DFT results

DFT-r2SCAN gives TiRuSi in Ima2 a density of 6.95 g/cm³.
DFT-HSE06 predicts that K₃CePu₂S₆ in C2/m has a calculated band gap of 2.12 eV.